DFT results

Compound & Symmetry & Case & Method & Remark & Result \\
\hline
Mg2TiO4 & P4122 & Ti vacancy & r2SCAN with HSE06 band edges & further charges may be stable & trap level Et − Ev (2−/3−) 2.60 eV; trap depth Ec − Et (2−/3−) 2.63 eV; trap level Et − Ev (3−/4−) 3.33 eV; trap depth Ec − Et (3−/4−) 1.90 eV \\
C16H10Cl4O6Zn & P-1, no. 2 & point defect V_H, site multiplicity 2, Wyckoff letter i, coordinates 0.5, 0.63, 0.51 & r2SCAN+rVV10 with HSE06 band edges & further charges may be stable & trap level Et − Ev (0/1−) 2.13 eV; trap depth Ec − Et (0/1−) 2.15 eV \\
c-Si & - & point defect P_i & r2SCAN with HSE06 band edges & - & trap level Et − Ev (1+/0) 0.59 eV; trap depth Ec − Et (1+/0) 0.55 eV; trap level Et − Ev (0/1−) 0.78 eV; trap depth Ec − Et (0/1−) 0.37 eV \\
Sr2CaO3 & P-3m1, no. 164 & point defect V_Ca & hybrid DFT (HSE06) & further charges may be stable & trap level Et − Ev (1+/1−) 0.57 eV; trap depth Ec − Et (1+/1−) 4.30 eV; trap level Et − Ev (1−/2−) 0.92 eV; trap depth Ec − Et (1−/2−) 3.95 eV \\
B-Ta2O5 & - & point defect H_O, 8f (0.11, 0.45, 0.97) & hybrid DFT (HSE06) & further charges may be stable & trap level Et − Ev (1+/0) 4.33 eV; trap depth Ec − Et (1+/0) 0.37 eV \\
Li3NbO4 & P2/c, no. 13 & point defect Nb_Li, Wyckoff position 2e at (0, 0.09, 0.25) & DD-RSH-CAM & - & trap level Et − Ev (2−/4−) 5.99 eV; trap depth Ec − Et (2−/4−) 1.06 eV \\
Dy2O3 & Ia-3, no. 206 & point defect C_O & hybrid DFT (HSE06) & 4f levels left out & trap level Et − Ev (1−/2−) 4.10 eV; trap depth Ec − Et (1−/2−) 1.38 eV \\
4H-SiC & - & substitutional Al impurity at the Si site neighboring a substitutional vanadium impurity at the Si site & DFT (r2SCAN) & - & trap level Et − Ev (0/1−) 1.45 eV; trap level Et − Ev (1−/2−) 2.36 eV \\
K3AlAs2 & P-1, no. 2 & point defect Al_As, site multiplicity 2, Wyckoff letter i, coordinates 0.3, 0.66, 0.81 & DD-RSH-CAM & - & trap level Et − Ev (1+/0) 0.45 eV; trap depth Ec − Et (1+/0) 1.16 eV; trap level Et − Ev (0/1−) 1.06 eV; trap depth Ec − Et (0/1−) 0.55 eV \\
theta-Al2O3 & C2/m, no. 12 & point defect C_O, site multiplicity 4, Wyckoff letter i, coordinates 0.5, 0, 0.76 & DD-RSH-CAM & further charges may be stable & trap level Et − Ev (4+/3+) 2.65 eV; trap depth Ec − Et (4+/3+) 6.05 eV; trap level Et − Ev (3+/1+) 3.23 eV; trap depth Ec − Et (3+/1+) 5.47 eV; trap level Et − Ev (1+/0) 3.72 eV; trap depth Ec − Et (1+/0) 4.97 eV \\
CaIn2P2 & P63/mmc, no. 194 & point defect Ge_P & hybrid DFT (HSE06) & - & trap level Et − Ev (0/1−) 0.01 eV; trap depth Ec − Et (0/1−) 1.11 eV \\
sulvanite-type Cu3TaS4 & P-43m & Ta on Cu's site & hybrid DFT (HSE06) & - & trap level Et − Ev (2+/1+) 0.08 eV; trap depth Ec − Et (2+/1+) 2.84 eV; trap level Et − Ev (1+/0) 1.21 eV; trap depth Ec − Et (1+/0) 1.71 eV; trap level Et − Ev (0/1−) 2.55 eV; trap depth Ec − Et (0/1−) 0.37 eV \\